## AgTaO3 in R-3c, V_Ta, μ_i fixed by the host's decomposition phases
r²SCAN with HSE06 band edges results
formation energy with Fermi level at valence band top (charge -5): 10.72 eV

## cuspidine (Ca4Si2O7F2), V_O, site 4e, (x, y, z) = (0.3, 0.54, 0.84), μ limit with the lowest defect E_form
r²SCAN with HSE06 band edges results
remark: further charges may be stable
formation energy with Fermi level at valence band top (charge +1): -2.22 eV
formation energy with Fermi level at valence band top (charge 0): 1.06 eV

## Zn3BeTe4 in P-43m, Zn_i, optimal growth conditions for forming the defect
r²SCAN+rVV10 with HSE06 band edges results
remark: further charges may be stable
formation energy with Fermi level at valence band top (charge -4): 13.97 eV

## CaGa2Se4 in I422, interstitial Ga, in the growth that favours it most
r²SCAN+rVV10 with HSE06 band edges results
formation energy with Fermi level at valence band top (charge +3): -0.64 eV
formation energy with Fermi level at valence band top (charge +2): -0.54 eV
formation energy with Fermi level at valence band top (charge +1): -0.37 eV
formation energy with Fermi level at valence band top (charge 0): 2.23 eV

## Ag2CdGeS4 in Pmn21, Cd vacancy, in the growth that favours it most
r²SCAN with HSE06 band edges results
formation energy with Fermi level at valence band top (charge 0): 1.51 eV
formation energy with Fermi level at valence band top (charge -2): 2.77 eV

## ordered In0.2Al0.8Sb in Imm2, Sb_i, optimal growth conditions for forming the defect
r²SCAN+rVV10 with HSE06 band edges results
remark: further charges may be stable
formation energy with Fermi level at valence band top (charge +3): 2.51 eV
formation energy with Fermi level at valence band top (charge +2): 2.71 eV
formation energy with Fermi level at valence band top (charge +1): 2.50 eV
formation energy with Fermi level at valence band top (charge 0): 3.24 eV
formation energy with Fermi level at valence band top (charge -1): 3.90 eV
formation energy with Fermi level at valence band top (charge -2): 6.02 eV

## KBaYSi2O7 in P21/c, F on O's site, site 4e at 0.26 0.54 0.63, in the growth that favours it most
r²SCAN with HSE06 band edges results
formation energy with Fermi level at valence band top (charge +1): -3.02 eV
formation energy with Fermi level at valence band top (charge 0): 2.48 eV
formation energy with Fermi level at valence band top (charge -1): 7.51 eV

## CdSe in P63mc, H_i, optimal growth conditions for forming the defect
r²SCAN+rVV10 with HSE06 band edges results
remark: further charges may be stable
formation energy with Fermi level at valence band top (charge +1): 0.63 eV
formation energy with Fermi level at valence band top (charge -1): 3.70 eV

## alpha-V2O5 in Pmmn, N on O's site, site 4e at 0.25 0.1 0.49, in the growth that favours it most
r²SCAN+rVV10 with HSE06 band edges results
formation energy with Fermi level at valence band top (charge +3): -2.20 eV
formation energy with Fermi level at valence band top (charge 0): 4.82 eV
formation energy with Fermi level at valence band top (charge -1): 6.74 eV

## LiCaYBr6 in P-31c, Zr on Y's site, in the growth that favours it most
r²SCAN+rVV10 with HSE06 band edges results
formation energy with Fermi level at valence band top (charge +1): -2.45 eV
formation energy with Fermi level at valence band top (charge 0): 0.58 eV
formation energy with Fermi level at valence band top (charge -1): 4.94 eV

## brannerite-type CdV2O6 in C2/m, In on Cd's site, in the growth that favours it most
r²SCAN with HSE06 band edges results
remark: further charges may be stable
formation energy with Fermi level at valence band top (charge +1): -2.45 eV
formation energy with Fermi level at valence band top (charge 0): 0.47 eV
formation energy with Fermi level at valence band top (charge -1): 4.77 eV

## Sc2Te3 in Fddd, Zn_Sc, Wyckoff site 16g, x = 0.12, y = 0.12, z = 0.04, growth conditions minimizing the defect's E_form
r²SCAN+rVV10 with HSE06 band edges results
formation energy with Fermi level at valence band top (charge 0): 1.05 eV
formation energy with Fermi level at valence band top (charge -1): 1.06 eV

## ordered CdTe0.75Se0.25 in Pmm2, V_Se, optimal growth conditions for forming the defect
r²SCAN+rVV10 with HSE06 band edges results
remark: further charges may be stable
formation energy with Fermi level at valence band top (charge +2): 0.12 eV
formation energy with Fermi level at valence band top (charge +1): 1.24 eV
formation energy with Fermi level at valence band top (charge 0): 1.39 eV

## C7H6Cl2N4 in P21/c, Se_Cl, Wyckoff position 4e at (0.39, 0.1, 0.78), chemical potentials fixed by the host's decomposition products
r²SCAN+rVV10 with HSE06 band edges results
formation energy with Fermi level at valence band top (charge +1): 2.32 eV
formation energy with Fermi level at valence band top (charge 0): 3.00 eV
formation energy with Fermi level at valence band top (charge -1): 5.36 eV

## NH4CsF2 in Pnma, V_N, μ_i fixed by the host's decomposition phases
r²SCAN with HSE06 band edges results
formation energy with Fermi level at valence band top (charge +3): -9.26 eV
formation energy with Fermi level at valence band top (charge +1): -1.74 eV

## Sr2TaN3 in Cmc21, N vacancy, site 8b at 0.14 0.2 0.53, in the growth that favours it most
r²SCAN with HSE06 band edges results
remark: further charges may be stable
formation energy with Fermi level at valence band top (charge +2): -1.87 eV
formation energy with Fermi level at valence band top (charge +1): -1.35 eV
formation energy with Fermi level at valence band top (charge -1): 4.68 eV

## Bi2O2(SO4) in C2/c, Cl_O, 8f site at (0.25, 0.47, 0.62), most favorable growth conditions for the defect
r²SCAN with HSE06 band edges results
formation energy with Fermi level at valence band top (charge +1): -0.51 eV
formation energy with Fermi level at valence band top (charge 0): 2.81 eV
formation energy with Fermi level at valence band top (charge -1): 6.37 eV

## wurtzite-stannite Cu2ZnGeS4, Cr_Zn, optimal growth conditions for forming the defect
r²SCAN with HSE06 band edges results
formation energy with Fermi level at valence band top (charge +2): 1.12 eV
formation energy with Fermi level at valence band top (charge +1): 0.56 eV
formation energy with Fermi level at valence band top (charge 0): 1.18 eV
formation energy with Fermi level at valence band top (charge -1): 2.60 eV

## CdZnSi2P4 in I-4, Li on Zn's site, in the growth that favours it most
r²SCAN with HSE06 band edges results
formation energy with Fermi level at valence band top (charge +1): 1.83 eV
formation energy with Fermi level at valence band top (charge 0): 1.21 eV
formation energy with Fermi level at valence band top (charge -1): 1.25 eV

## gamma-Ge3N4 in Fd-3m, Sb on Ge's site, site 16d at 0.5 0.5 0.5, in equilibrium with the phases into which the crystal would decompose
r²SCAN with HSE06 band edges results
formation energy with Fermi level at valence band top (charge +1): -0.19 eV
formation energy with Fermi level at valence band top (charge 0): 3.22 eV

## La6WO12 in R-3, Mg_La, optimal growth conditions for forming the defect
r²SCAN with HSE06 band edges results
formation energy with Fermi level at valence band top (charge +2): 0.11 eV
formation energy with Fermi level at valence band top (charge +1): 0.82 eV
formation energy with Fermi level at valence band top (charge 0): 2.38 eV
formation energy with Fermi level at valence band top (charge -1): 3.44 eV

## Cs3AsS4 in Pnma, V_S, Wyckoff position 4c at (0.21, 0.25, 0.75), growth conditions giving the defect its lowest formation energy
r²SCAN+rVV10 with HSE06 band edges results
remark: further charges may be stable; From another starting structure this defect rearranged the whole cell, so a lower form exists, its energies are upper limits, and its levels may be wrong
formation energy with Fermi level at valence band top (charge +2): -0.98 eV
formation energy with Fermi level at valence band top (charge +1): -0.80 eV
formation energy with Fermi level at valence band top (charge 0): 0.18 eV

## Ba2InGaO5 in Imma, V_Ba, optimal growth conditions for forming the defect
r²SCAN with HSE06 band edges results
remark: further charges may be stable
formation energy with Fermi level at valence band top (charge -1): 4.04 eV
formation energy with Fermi level at valence band top (charge -2): 4.65 eV

## hexagonal InN, Ce_In, μ_i fixed by the host's decomposition phases
r²SCAN with HSE06 band edges results
remark: further charges may be stable; Its formation energy is below zero at every Fermi level, so either the crystal takes up this defect in bulk, or a competing phase that would limit it isn't listed
formation energy with Fermi level at valence band top (charge +1): -0.79 eV
formation energy with Fermi level at valence band top (charge 0): -0.12 eV

## RbNaZn2P2 in P-3m1, Zn_Na, optimal growth conditions for forming the defect
r²SCAN with HSE06 band edges results
formation energy with Fermi level at valence band top (charge +1): 0.64 eV
formation energy with Fermi level at valence band top (charge -1): 2.77 eV

## TiFeRuSi in F-43m, V_Ru, optimal growth conditions for forming the defect
r²SCAN with HSE06 band edges results
remark: further charges may be stable
formation energy with Fermi level at valence band top (charge -2): 1.28 eV

## RbBaScSi3O9 in P21/c, Mg_Sc, optimal growth conditions for forming the defect
r²SCAN with HSE06 band edges results
remark: further charges may be stable
formation energy with Fermi level at valence band top (charge +1): 1.59 eV
formation energy with Fermi level at valence band top (charge 0): 1.47 eV
formation energy with Fermi level at valence band top (charge -1): 3.46 eV

## HgGa4P4Se in R3m, V_Ga, Wyckoff 3a (0, 0, 0.59), at the chemical potential limit that most favors the defect
r²SCAN with HSE06 band edges results
formation energy with Fermi level at valence band top (charge +3): 1.71 eV
formation energy with Fermi level at valence band top (charge +2): 1.52 eV
formation energy with Fermi level at valence band top (charge +1): 1.70 eV
formation energy with Fermi level at valence band top (charge 0): 1.73 eV
formation energy with Fermi level at valence band top (charge -1): 2.14 eV
formation energy with Fermi level at valence band top (charge -3): 4.31 eV

## Rb2TbScTe4 in P2/m, V_Rb, Wyckoff 1a (0, 0, 0), at the chemical potential limit that most favors the defect
r²SCAN+rVV10 with HSE06 band edges results
remark: further charges may be stable
formation energy with Fermi level at valence band top (charge 0): 0.72 eV
formation energy with Fermi level at valence band top (charge -1): 0.81 eV

## Er2HfS5 in Pnma, Er_i, optimal growth conditions for forming the defect
r²SCAN with HSE06 band edges results
formation energy with Fermi level at valence band top (charge +3): 0.88 eV

## K3Al2As3 in P21/m, Ge_As, site 2e, (x, y, z) = (0.31, 0.25, 0.47), μ limit with the lowest defect E_form
r²SCAN+rVV10 with HSE06 band edges results
formation energy with Fermi level at valence band top (charge +3): 1.29 eV
formation energy with Fermi level at valence band top (charge +2): 1.09 eV
formation energy with Fermi level at valence band top (charge +1): 0.67 eV
formation energy with Fermi level at valence band top (charge 0): 0.78 eV
formation energy with Fermi level at valence band top (charge -1): 1.38 eV

## Ca3SeS2 in P-3m1, V_Ca, Wyckoff 1a (0, 0, 0), at the chemical potential limit that most favors the defect
r²SCAN with HSE06 band edges results
formation energy with Fermi level at valence band top (charge +2): 2.70 eV
formation energy with Fermi level at valence band top (charge -1): 3.41 eV
formation energy with Fermi level at valence band top (charge -2): 4.10 eV